Computed values

WMoSe2S2 [P-3m1] by DFT-r2SCAN → r2SCAN λ_ep at 0.05 e⁻/atom doping 0.46, logarithmic average phonon frequency ω_log at a doping of 0.05 electrons per atom in r2SCAN 17.0 meV, superconducting critical temperature T_c at an electron doping of 0.05 per atom (anisotropic theory, r2SCAN) 1.6 K, r2SCAN superconducting transition temperature at a doping of 0.05 electrons per atom 1.6 K